compound & symmetry & case & functional & remark & result \\
\hline
NbFe4Ir & F-43m & 193Ir Mössbauer spectrum & r²SCAN & - & Ir isomer shift relative to Ir metal 0.32 mm/s; Ir quadrupole splitting 0.00 mm/s \\
AgRh2Ca6 & #71 & - & r²SCAN & - & ΔHf -0.3 eV atom⁻¹ \\
Mg2Cd2S3Se & #25 & external pressure of 1 GPa & sX-LDA & - & calculated band-gap energy 2.4 eV \\
Co3H4P2O8 & #166 & - & r2SCAN+U+rVV10 & the magnetic order is undecided & net magnetization 0.5 μB per atom \\